PdNaSb in F-43m, cubic by r²SCAN => total spin moment per formula unit 0.00 μB